Computed values

Task: estimate the SevenNet-l3i5 (machine-learned potential) result for GaBP2 (P-4m2, tetragonal).
Answer: lowest optical phonon at the zone centre (negative if imaginary) 165.2 cm⁻¹

Task: estimate the r2SCAN meta-GGA result for lead tungsten oxide (Pb3WO6) (R3m, rhombohedral) (no spin).
Answer: volume 18 Å³ per atom

Task: estimate the optB86b-vdW result for marcasite-type RuSb2 (Pnnm).
Answer: magnetic moment 0.0 μB per atom

Task: estimate the r2SCAN meta-GGA result for iron gallium arsenide (Fe3GaAs) (P-6m2, hexagonal).
Answer: density 7.42 g/cm³, cohesive energy 4.01 eV/atom and states at Fermi level 0.498 per eV per atom